Dy$_{3}$NiAlS$_{7}$ in P6$_{3}$; DFT (r2SCAN) (remark: without LO-TO splitting); highest-frequency Γ mode without LO–TO splitting 488 cm⁻¹